Simulation summary

According to r2SCAN meta-GGA, HfZr3C2Sb2 [P3m1] has an E_hull of 47 meV atom⁻¹, a cohesive energy per atom of 6.36 eV atom⁻¹, a total DOS at the Fermi energy of 0.48 per eV per atom, an unrenormalised electronic heat capacity coefficient of 8.96 mJ/(mol K²), a D_calc of 8.36 g/cc and an energy of formation including the spin-orbit interaction of -0.887 eV atom⁻¹.
According to r2SCAN meta-GGA, La2AgGa10 [I4/mmm] has an E_hull of 0.0 meV atom⁻¹, a cohesive energy per atom of 3.46 eV atom⁻¹, a total DOS at the Fermi energy of 0.25 per eV per atom, an unrenormalised electronic heat capacity coefficient of 7.7 mJ/(mol K²) and a D_calc of 6.90 g/cc.
At the r2SCAN meta-GGA level, Ta3MnAl2C [Fd-3m] shows an E_hull of 0.0 meV atom⁻¹, a cohesive energy per atom of 6.54 eV atom⁻¹, a total DOS at the Fermi energy of 0.28 per eV per atom, an unrenormalised electronic heat capacity coefficient of 4.55 mJ/(mol K²), a D_calc of 11.13 g/cc and an energy of formation including the spin-orbit interaction of -0.558 eV atom⁻¹.
At the r2SCAN meta-GGA level, YAu2Ga2 [I4/mmm] shows an E_hull of 28 meV atom⁻¹, a cohesive energy per atom of 3.97 eV atom⁻¹, a total DOS at the Fermi energy of 0.44 per eV per atom, an unrenormalised electronic heat capacity coefficient of 5.15 mJ/(mol K²), a D_calc of 10.49 g/cc and an energy of formation including the spin-orbit interaction of -0.669 eV atom⁻¹.
According to r2SCAN meta-GGA, La4Ag3Zn2 [P-3m1] has an E_hull of 80 meV atom⁻¹, a cohesive energy per atom of 3.26 eV atom⁻¹, a total DOS at the Fermi energy of 0.76 per eV per atom, an unrenormalised electronic heat capacity coefficient of 16.20 mJ/(mol K²) and a D_calc of 7.29 g/cc.
According to r2SCAN meta-GGA, Ba2Pd6SnAs [R-3m] has an E_hull of 33 meV atom⁻¹, a cohesive energy per atom of 4.17 eV atom⁻¹, a total DOS at the Fermi energy of 0.43 per eV per atom, an unrenormalised electronic heat capacity coefficient of 10.1 mJ/(mol K²), a D_calc of 7.99 g/cc and an energy of formation including the spin-orbit interaction of -0.681 eV atom⁻¹.
According to r2SCAN meta-GGA, Mg2ZrPt3 [P4/mmm] has an E_hull of 57 meV atom⁻¹, a cohesive energy per atom of 5.31 eV atom⁻¹, a total DOS at the Fermi energy of 0.35 per eV per atom, an unrenormalised electronic heat capacity coefficient of 4.92 mJ/(mol K²), a D_calc of 12.25 g/cc and an energy of formation including the spin-orbit interaction of -0.922 eV atom⁻¹.
At the r2SCAN meta-GGA level, CoNi7Si8 [P-1] shows an E_hull of 2 meV atom⁻¹, a cohesive energy per atom of 5.14 eV atom⁻¹, a total DOS at the Fermi energy of 0.24 per eV per atom, an unrenormalised electronic heat capacity coefficient of 9.0 mJ/(mol K²) and a D_calc of 6.08 g/cc.
At the r2SCAN meta-GGA level, NiAu3Zn6 [P2_1/m] shows an E_hull of 38 meV atom⁻¹, a cohesive energy per atom of 2.56 eV atom⁻¹, a total DOS at the Fermi energy of 0.30 per eV per atom, an unrenormalised electronic heat capacity coefficient of 7.0 mJ/(mol K²), a D_calc of 11.89 g/cc and an energy of formation including the spin-orbit interaction of -0.192 eV atom⁻¹.
At the r²SCAN+rVV10 level, Ba2RhCu [P63/mmc] shows an E_hull of 0.0 meV atom⁻¹, a cohesive energy per atom of 3.77 eV atom⁻¹, a total DOS at the Fermi energy of 0.31 per eV per atom, an unrenormalised electronic heat capacity coefficient of 2.96 mJ/(mol K²) and a D_calc of 5.30 g/cc.
According to r2SCAN meta-GGA, AgCu2TeS [P2_1/m] has an E_hull of 65 meV atom⁻¹, a cohesive energy per atom of 3.29 eV atom⁻¹, a total DOS at the Fermi energy of 0.49 per eV per atom, an unrenormalised electronic heat capacity coefficient of 5.80 mJ/(mol K²), a D_calc of 6.84 g/cc and an energy of formation including the spin-orbit interaction of -0.116 eV atom⁻¹.
At the r2SCAN meta-GGA level, CaScAs [P4/nmm] shows an E_hull of 58 meV atom⁻¹, a cohesive energy per atom of 4.08 eV atom⁻¹, a total DOS at the Fermi energy of 0.31 per eV per atom, an unrenormalised electronic heat capacity coefficient of 2.19 mJ/(mol K²) and a D_calc of 3.77 g/cc.